DFT results

## Er2RhSi3 (P63/mmc)
DFT (r2SCAN) results
rhodium electric field gradient (V$_{zz}$): 9.63 ×10²¹ V/m²
rhodium electric field gradient (EFG) asymmetry parameter: 0.00
silicon electric field gradient (V$_{zz}$): -1.97 ×10²¹ V/m²
silicon electric field gradient (EFG) asymmetry parameter: 0.33